{"formula": "Mg2Ir5AlB2", "sg": "#127", "case": "electrons as charge carriers", "xc": "r2SCAN + spin-orbit coupling", "remark": "The undoped crystal's own electrons and holes change the coefficient by 10 μV/K or more up to 10²¹ per cm³ at 300 K, up to 10²¹ at 600 K and up to 10²¹ at 900 K, and the second set's often at heavier doping and lower temperature too. Those values, of which some even have their sign reversed, hang on the overlap, and on giving electrons and holes the same relaxation time. r2SCAN can close a real gap", "Seebeck coefficient at 300 K (doping 1e+18 per cm³) [μV/K]": 7, "Seebeck coefficient at 300 K (doping 1e+19 per cm³) [μV/K]": 7, "Seebeck coefficient at 300 K (doping 1e+20 per cm³) [μV/K]": 7, "Seebeck coefficient at 300 K (doping 1e+21 per cm³) [μV/K]": 5}
{"formula": "Hf2Pt3Mn3", "sg": "#47", "xc": "MACE-MPA-0 (machine-learned potential)", "volume [Å³ per atom]": 15.6}
{"formula": "Ba2Sr2Au2O", "sg": "#139", "xc": "DFT-r2SCAN", "density of states within about 0.4 eV of the Fermi level [states/eV per atom]": 0.604}
{"formula": "Ca2AlWO6", "sg": "#14", "xc": "r2SCAN+U", "quadrupole coupling size (Al) [MHz]": 5.77, "highest NQR line (Al) [MHz]": 1.72, "field gradient Vzz (W) [×10²¹ V/m²]": 11.3, "field gradient's asymmetry (W)": 0.19}
{"formula": "β-Ag3VO4", "case": "electrons as charge carriers", "xc": "HSE06 + spin-orbit coupling", "Seebeck coefficient at 300 K (doping 1e+18 per cm³) [μV/K]": -444, "Seebeck coefficient at 300 K (doping 1e+19 per cm³) [μV/K]": -250, "Seebeck coefficient at 300 K (doping 1e+20 per cm³) [μV/K]": -90}
{"formula": "Sr2Ga7Ge", "sg": "#115", "xc": "DFT-r2SCAN", "mean Bader charge (Sr) [e]": 1.39, "mean Bader charge (Ga) [e]": -0.32, "mean Bader charge (Ge) [e]": -0.57}
{"formula": "Ti9Cr4Co", "sg": "#194", "xc": "DFT-r2SCAN", "site moments (Co) [μB]": 0.49}
{"formula": "Y4IrAg3", "sg": "#166", "xc": "DFT-r2SCAN", "width of hyperbolic range [eV]": 0.00, "mean interband ε2 from 800 to 2500 nm": 27}